When ordered CaRhSi₀.₅Ge₀.₅N (space group P2₁/m, no. 11) (SL with (m, n) = (2, 2)) is calculated with HSE, the calculated Eg is 0.00 eV.

We ran HSE on P (space group P2/m) and found that its calculated Eg is 0.53 eV. In experiments on P (black phosphorus), the band gap is 0.3 eV (multilayer).

We ran r²SCAN on Pd₂Co₅ (space group Immm, no. 71) (spin-polarized, FM) and found that its calculated Eg is 0.00 eV.

We ran HSE on Rb₃Fr₂H₅ (space group C2/m, no. 12) and found that its calculated Eg is 3.42 eV.

We ran r²SCAN on Al₃Ni₄Ta (space group R3̄m, no. 166) and found that its calculated Eg is 0.00 eV.

We ran r2SCAN+rVV10 on InCe₂K₂S₆ (space group C2/m, no. 12) and found that its calculated Eg is 0.00 eV.

We ran HSE on CsBaFe2Br8 (space group P1) and found that its calculated Eg is 1.40 eV.

We ran GW (G₀W₀@PBEsol) on InSe (space group Pm-3m) (on the lattice of InTe) and found that its calculated Eg is 0.00 eV. Measurements on unstrained InSe (ε and β) find a band gap of 1.25 eV (298 K, direct, approximate).